{"formula": "InPuSn2Br8", "sg": "P-1", "xc": "r2SCAN+U", "field gradient Vzz (In) [×10²¹ V/m²]": -2.69, "field gradient's asymmetry (In)": 0.07, "quadrupole coupling size (In) [MHz]": 50.2, "highest NQR line (In) [MHz]": 8.36, "field gradient Vzz (Sn) [×10²¹ V/m²]": -11.1, "field gradient's asymmetry (Sn)": 0.19}
{"formula": "monoclinic Ni6Pt2Fe6CoCr", "sg": "Cm", "xc": "PBEsol", "remark": "doubtful", "formation energy [eV/atom]": -0.02}
{"formula": "hexagonal Ga3Fe2Ti3", "sg": "P-62m", "case": "(11-20) facet, outermost layer Ti, subsurface 2 Fe", "xc": "r2SCAN", "work function [eV]": 4.21}
{"formula": "orthorhombic SnPdSr2", "sg": "Amm2", "xc": "r2SCAN", "absorption of a small sphere in water (400 to 700 nm) [μm²/μm³]": 27, "absorption of a small sphere in water (700 to 1350 nm) [μm²/μm³]": 5.6}
{"formula": "interface between Ag(001) and N-terminated TaN(11−21) (ε-TaN structure)", "xc": "r2SCAN+rVV10", "work of separation [J/m²]": 1.62, "work of adhesion (at most twice the metal's surface energy) [J/m²]": 1.62, "contact angle [degrees]": 75, "spacing [Å]": 1.69}
{"formula": "tetragonal Cu2NdGe2", "sg": "I4/mmm", "xc": "r2SCAN", "formation energy [eV/atom]": -0.59}
{"formula": "YZr5O12", "sg": "P1", "xc": "r2SCAN", "mean on site force constant (Y) [N/m]": 221, "mean on site force constant (Zr) [N/m]": 323, "mean on site force constant (O) [N/m]": 197}
{"formula": "rhombohedral MoTeO6", "sg": "R-3", "case": "native O interstitial (O_i)", "xc": "r2SCAN with HSE06 band edges", "transition level above valence band (+3/+2) [eV]": 0.81, "transition level below conduction band (+3/+2) [eV]": 2.06, "transition level above valence band (+2/+1) [eV]": 1.46, "transition level below conduction band (+2/+1) [eV]": 1.41}
{"formula": "SrCo(AsO4)(OH)", "sg": "P212121", "xc": "r2SCAN+U", "quadrupole coupling size (Co) [MHz]": 104, "highest NQR line (Co) [MHz]": 22.1, "field gradient Vzz (H) [×10²¹ V/m²]": 3.65, "field gradient's asymmetry (H)": 0.02, "quadrupole coupling size (H) [MHz]": 0.252, "highest NQR line (H) [MHz]": 0.190}
{"formula": "trigonal Cd2Pb4Se5Te", "sg": "P-3m1", "xc": "HSE06", "theoretical smallest direct gap [eV]": 0.893}
{"formula": "amorphous Al0.73Ca0.16B0.11O1.276N0.096", "xc": "r2SCAN+rVV10", "remark": "a learned potential made the glass", "density [g/cm³]": 2.948, "Young's modulus [GPa]": 116.232, "mean coordination of the cations": 4.537, "mean bond length [Å]": 1.910, "formation energy [eV/atom]": -3.035}
{"formula": "Al2GeSe", "sg": "I-42d", "case": "Se on Ge's site", "xc": "r2SCAN with HSE06 band edges", "remark": "further charges may be stable", "transition level above valence band (+2/0) [eV]": 1.27, "transition level below conduction band (+2/0) [eV]": 0.54}